Simulation summary

When the 121Sb Mössbauer spectrum of K3SbSeS3 [R3c] is calculated with r2SCAN+rVV10, the Sb Mössbauer isomer shift with respect to InSb is 2.52 mm/s, the quadrupolar coupling constant at the Sb nucleus is 0.28 mm/s, the antimony electric field gradient (V_zz) is -0.63 ×10²¹ V/m² and the Sb-site field-gradient asymmetry parameter is 0.00. When Ti10ZnSb5 [I422] is calculated with r2SCAN, the λ_dip (reflectance) is 470 nm and the reflectivity at the dip wavelength is 39 %. When cubic CsClO4 [F-43m] is calculated with HSE06, the electronic contribution to the dielectric constant is 2.08, the refraction index is 1.44, the n_max − n_min is 0.000, the reflectance R (hν < E_g) is 0.033 and the electronic polarizability is 7.77 Å³ per formula unit. Experimentally, CsClO4 (Pnma) has a refractive index of 1.479 (at 589 nm). We ran r2SCAN on Ce3Cm5N8 [R-3m] and found that its magnitude of the Ce spin magnetic moment with spin-orbit coupling is 0.48 μ_B and its absolute local spin moment on curium including SOC is 6.31 μ_B. When ordered W0.5Mo0.5Se0.5S1.5 [P3m1] is calculated with r2SCAN+rVV10, the hole effective mass in the ab plane is 0.65 m₀ and the m_h* along c is 4.8 m₀. We ran r2SCAN with HSE06 band edges on Al_i in ordered Ga0.125Al0.875N [Cm] and found that its number of unpaired electrons in the +3 charge state is 0.00, its number of unpaired electrons in the +1 charge state is 0.00 and its number of unpaired electrons in the 0 charge state is 1. When In_Si in thortveitite-type indium disilicate (growth conditions giving the lowest defect formation energy) is calculated with r2SCAN with HSE06 band edges, the defect formation energy at the valence band maximum (q = +1) is 3.72 eV, the defect formation energy at the valence band maximum (q = 0) is 4.04 eV and the defect formation energy at the valence band maximum (q = -1) is 5.50 eV. When Ni8P [I4/mmm] is calculated with r2SCAN, the colour parameter L* is 85, the redness (a*) is -1, the b* (CIELAB color) is 3 and the chroma (C*_ab) is 3. When SrPdAl [Pbcm] is calculated with r2SCAN, the g(E_F) is 0.41 per eV per atom. We ran RS-DDH on W3S5Se [P3m1] and found that its theoretical band-gap energy is 1.3 eV. We ran r2SCAN+rVV10 shifted to the HSE06 gap on Ag2PdBr4 [Cmce] and found that its theoretical blueshift of the absorption onset from the bandgap is 0.25 eV, its energy at which direct absorption first reaches 10 per micrometre is 2.57 eV, its absorption coefficient at 589 nm from direct transitions is 3.5 per μm and its ideal solar cell efficiency for a 0.5 μm thick absorber with direct absorption only is 20.9 %. When CoSbSe [P2_13] is calculated with r2SCAN, the cobalt electric field gradient (V_zz) is -2.94 ×10²¹ V/m², the Co-site field-gradient asymmetry parameter is 0.00, the Co NQCC (absolute value) is 29.8 MHz, the maximum cobalt nuclear quadrupole resonance (NQR) frequency is 6.39 MHz, the antimony electric field gradient (V_zz) is 38.9 ×10²¹ V/m² and the Sb-site field-gradient asymmetry parameter is 0.00. We ran r2SCAN on the (100) surface of NbCoRuZn [F-43m] (terminated by half a plane of NbZn, with CoRu beneath) and found that its surface relaxation Δz of the outer Nb atoms (relative to the slab center, outward positive) is -0.26 Å and its surface relaxation Δz of the outer Zn atoms (relative to the slab center, outward positive) is -0.06 Å. When free carriers (electrons) in SnP4 [P2_1/c] is calculated with r2SCAN + spin-orbit coupling (remark: The undoped crystal's own electrons and holes change the coefficient by 10 μV/K or more up to 10²¹ per cm³ at 300 K, up to 10²¹ at 600 K and up to 10²¹ at 900 K, and the second set's often at heavier doping and lower temperature too. Those values hang on the overlap, and on giving electrons and holes the same relaxation time. r2SCAN can close a real gap. HSE06 gives these bands no gap), the S (300 K, doping 1e+18 cm⁻³) is -28 uV/K, the S (300 K, doping 1e+19 cm⁻³) is -28 uV/K, the S (300 K, doping 1e+20 cm⁻³) is -34 uV/K and the S (300 K, doping 1e+21 cm⁻³) is -46 uV/K. When NaMn2CrCl8 [P2/m] is calculated with HSE06, the theoretical band-gap energy is 2.4 eV. When AgTi2Te4 [P2/m] is calculated with r2SCAN+rVV10, the g(E_F) is 0.51 per eV per atom. When holes in Cu(NH3)2Br [C2/c] is calculated with HSE06 + spin-orbit coupling, the S (600 K, doping 1e+18 cm⁻³) is 672 uV/K, the S (600 K, doping 1e+19 cm⁻³) is 474 uV/K, the S (600 K, doping 1e+20 cm⁻³) is 276 uV/K and the S (600 K, doping 1e+21 cm⁻³) is 96 uV/K. We ran r2SCAN+rVV10 on a WS2/MoTe2 heterobilayer and found that its binding energy between the layers is 17.4 meV/Å², its vertical distance between the layers is 3.66 Å and its interface dipole (ID) is 0.0561 eV. We ran PBEsol+DMFT on Cu_Cr in BaCrS2 [P4/nmm] (1 out of 8) and found that its largest long-lived d-shell local moment in the paramagnetic state is 3.772 μ_B and its maximum short-time (τ = 0) d-shell moment is 3.900 μ_B. We ran rev-vdW-DF2 on VSeS [Pm] (spins alternating (010) planes) and found that its magnetization M is 0.0 μB per atom. We ran HSE06 on Ta2NbPt [P4/mmm] and found that its lowest zone-center optical phonon frequency (negative if imaginary) is 67.61 cm^-1. When CsTl2YF6 [R-3] is calculated with r2SCAN, the Y–F nearest-neighbor distance is 2.18 Å, the Tl–F nearest-neighbor distance is 2.76 Å and the Cs–F nearest-neighbor distance is 2.96 Å. We ran r2SCAN on Vac_Cr^{0} in Cr4As3 [Cm] (2a site (0.35, 0, 0.04), Cr-rich conditions) and found that its energy of formation is 0.4 eV. When NaCu4S4 [P-3m1] is calculated with r2SCAN, the single-crystal elastic constant C11 is 140 GPa, the single-crystal elastic constant C12 is 78.5 GPa, the single-crystal elastic constant C13 is 19.5 GPa, the single-crystal elastic constant C33 is 105 GPa, the single-crystal elastic constant C44 is 12.0 GPa and the single-crystal elastic constant C14 is -6.3 GPa.